Computed values

Compound & Functional & Remark & Dielectric layer mass density [g cm⁻³] & High-frequency dielectric constant of the insulator \\
\hline
amorphous Zr0.9Si0.1O2–gallium nitride interface & r²SCAN & a learned potential made the glass & 4.915 & 4.237 \\
amorphous Y0.8Si0.2O1.6–4H-SiC interface & r²SCAN & a learned potential made the glass & 4.620 & 3.504 \\
amorphous Ge0.7Ga0.3O1.85–4H-SiC interface & r²SCAN & a learned potential made the glass & 3.868 & 2.714 \\
amorphous P0.8Y0.2O2.3 on 3C-SiC & r²SCAN & a learned potential made the glass; this method failed its lab check & 2.424 & 2.179 \\